C₃H₆Br₂Cu₂N₆ [P2₁/m] / hybrid DFT (HSE06) / theoretical monolayer band gap: 4.06 eV